First-principles data

Within HSE, Ba2SnBiP [P21/m] is found to have a calculated SOC-corrected band gap of 0.00 eV.
Within r²SCAN, MoIr2Pt [Ama2] is found to have a calculated SOC-corrected band gap of 0.00 eV.
Pd3Sb [Pmmn] was studied in r²SCAN, where its calculated SOC-corrected band gap equals 0.00 eV.
Within r²SCAN, Ag6GaSn [P4/mmm] is found to have a calculated SOC-corrected band gap of 0.00 eV.
Within r²SCAN, WCo [R-3m] is found to have a calculated SOC-corrected band gap of 0.00 eV.
Within r²SCAN, AgAu9In2 [P4/mmm] is found to have a calculated SOC-corrected band gap of 0.00 eV.
A randomly substituted solid solution of Sc2Ge1.8Si0.2O7 [C2/m] was studied in HSE, where its calculated SOC-corrected band gap equals 6.41 eV, its calculated lowest direct bandgap equals 6.43 eV and its calculated band gap bowing parameter equals -0.24 eV.
NaTa3N5 [Cmcm] was studied in HSE, where its calculated SOC-corrected band gap equals 0.00 eV.
MgPt7Sn2P2 [I4/mmm] was studied in r²SCAN, where its calculated SOC-corrected band gap equals 0.00 eV.
A randomly substituted solid solution of Hf0.741Ti0.259Se2 [P-3m1] was studied in HSE, where its calculated SOC-corrected band gap equals 0.66 eV and its smallest direct gap among the calculated k-points equals 2.19 eV.
Within r²SCAN, Mg14HfZn [P-6m2] is found to have a calculated SOC-corrected band gap of 0.00 eV.
YThPd6 [P4/mmm] was studied in r²SCAN, where its calculated SOC-corrected band gap equals 0.00 eV.
Within HSE, Sn2Te2Se [R-3m] is found to have a calculated SOC-corrected band gap of 0.00 eV.
Pd3Te8 [R-3] was studied in r²SCAN+rVV10, where its calculated SOC-corrected band gap equals 0.00 eV.
NiIrAs6 [C2/m] was studied in HSE, where its calculated SOC-corrected band gap equals 0.00 eV.
NiAu2Sn4 [R-3m] was studied in r²SCAN, where its calculated SOC-corrected band gap equals 0.00 eV.